Q: What does MACE-MPA-0 (machine-learned potential) give for VTaC in #164?
A: The cell volume V is 74.97 Å³ and the number of formula units Z is 2.

Q: What does DFT (PBEsol) give for HgCaSrGe in #119?
A: The cell volume V is 212.7 Å³ and the number of atoms in the cell is 8.

Task: estimate the DFT (r2SCAN) result for GaBe2LiTe4 in #121.
Answer: cell volume V 412.8 Å³, number of atoms in the cell 16 and volume per atom 25.80 Å³

Q: What does r²SCAN+rVV10 give for C6H8AgBF4N4 in #2?
A: The cell volume V (Z = 2) is 485.8 Å³.

Task: estimate the DFT (PBEsol) result for Au6Rb4S5 in #157.
Answer: cell volume V 446.0 Å³, number of atoms in the cell 15 and volume per atom 29.73 Å³

Q: What does OFR2 give for tetragonal NbSrO3?
A: The cell volume V is 259.2 Å³ and the number of atoms in the cell is 20.

Task: estimate the PET-OMat-S (machine-learned potential) result for otavite (cadmium carbonate).
Answer: cell volume V (hexagonal axes, Z = 6) 362.1 Å³

Task: estimate the Stillinger-Weber (force field) result for Cd2STe in #115.
Answer: cell volume V 116.5 Å³, number of atoms in the cell 4 and volume per atom 29.13 Å³